First-principles data

| formula | space group | method | result |
|---|---|---|---|
| Cu2CdGeTeS3 | Cm | r2SCAN | band edge's slope at 300 K (valence edge at a fixed lattice) 0.01 meV/K; band edge's zero point shift (valence edge at a fixed lattice) 14 meV; band edge's shift at 300 K (valence edge at a fixed lattice) 13 meV |
| SrTaF7 | P21/m | r2SCAN | band edge's slope at 300 K (conduction edge at a fixed lattice) -1.21 meV/K; band edge's zero point shift (conduction edge at a fixed lattice) -726 meV; band edge's shift at 300 K (conduction edge at a fixed lattice) -954 meV |